Simulation summary

Formula	Method	Remark	S_vib at room temperature [k_B per atom]	ZPVE [meV/atom]
amorphous 69.5Ta2O5·16.9ZrO2·13.6SiO2	r2SCAN+rVV10	a learned potential made the glass	2.42	73.5
amorphous Ge50Se25Te25	r2SCAN+rVV10	a learned potential made the glass	5.14	23.6
amorphous Fe69Co14B17	DFT-r2SCAN	a learned potential made the glass	3.09	46.5
amorphous 33.3SiO2·33.3SnO2·14.9In2O3·18.4ZnO	r2SCAN+rVV10	a learned potential made the glass	2.30	76.5
amorphous 64TiO2·36SiO2	r2SCAN+rVV10	a learned potential made the glass	1.92	85.8
amorphous 60.9La2O3·13Al2O3·17.4ZrO2·8.7HfO2	r2SCAN+rVV10	a learned potential made the glass	2.87	57.0
amorphous P12Se88	r2SCAN+rVV10	a learned potential made the glass	5.11	27.8
amorphous Sn5Ge36Te59	r2SCAN+rVV10	a learned potential made the glass	5.65	19.9